Computed values

With HSE06, we obtain for CuIn2AsTe2 (space group No. 119) a total spin moment per formula unit of 0.00 μB. With r2SCAN+rVV10, we obtain for GeTaS4 (space group No. 11) a total spin moment per formula unit of 0.00 μB. With r2SCAN+rVV10, we obtain for CaZnOS (space group P63mc) a total spin moment per formula unit of 0.00 μB. Calculations on Nd2GeI2 (space group No. 164) with HSE06+D3 (remark: 4f moments left out) yield a total spin moment per formula unit of 0.00 μB. Calculations on Sr3Ti3O6(BO3)2 (space group No. 189) with r2SCAN yield a total spin moment per formula unit of 0.00 μB. Calculations on BeMnSbCl (space group No. 8) with LDA yield a total spin moment per formula unit of 0.01 μB. Calculations on K3IrF7 (space group Cm) with r2SCAN yield a total spin moment per formula unit of 1.00 μB. Calculations on TcOsSb4 (space group No. 10) with r2SCAN yield a total spin moment per formula unit of 1.00 μB. Calculations on Mo3Ni20B6 (space group Fm-3m) with r2SCAN yield a total spin moment per formula unit of 0.00 μB. Calculations on ZnSe6 (space group C2) with r2SCAN+rVV10 yield a total spin moment per formula unit of 0.00 μB. With HSE06, we obtain for Sr3MnO (space group Pm-3m) (remark: another spin order may be lower) a total spin moment per formula unit of 5.97 μB. Calculations on Ni6Ta2Mo2O17 (space group No. 155) with r2SCAN+U+rVV10 yield a total spin moment per formula unit of 0.00 μB.